Simulation summary

[r2SCAN+D3(BJ)-ATM] Ti2ZrTa2Si5 in R3m: unit cell volume (hexagonal axes, 30 atoms) = 511.9 Å³
[OFR2] trigonal In6N4PAs in P3m1, no. 156: unit cell volume (12 atoms) = 225.9 Å³
[DFT-LDA] TiSi2-type RuAl2: unit cell volume (24 atoms) = 322.2 Å³
[r²SCAN] MgLa2SiO6 in I4/m: unit-cell volume = 220.5 Å³, number of atoms in the cell = 20, volume per atom = 11.02 Å³